Simulation summary

Crystal & Space group & Method & Enthalpy of formation [eV per atom] \\
\hline
LaPtZn2 & Cmcm & DFT-r2SCAN & -0.8 \\